Computed values

According to DFT-r2SCAN, MgRh4Zn2In [P4/mmm] has a magnitude of C_Q(In) of 7.71 MHz and a highest-frequency In NQR line of 1.28 MHz. At the r2SCAN+rVV10 level, BaSr2BiN [P4/mmm] shows a magnitude of C_Q(Sr) of 148 MHz, a highest-frequency Sr NQR line of 24.7 MHz, an electric field gradient (EFG) V_zz at bismuth nuclei of 20.0 ×10²¹ V/m², an asymmetry parameter of the electric field gradient at Bi of 0.00, a magnitude of C_Q(Bi) of 204 MHz and a highest-frequency Bi NQR line of 34.0 MHz.